formula  symmetry  method  Re εr at 633 nm wavelength  imaginary part of the dielectric function at 633 nm
Mg8Cu2Zn  No. 71  DFT-r2SCAN  -29  26
Ca6Tl5Sn  Cmmm  DFT-r2SCAN  -11  6.8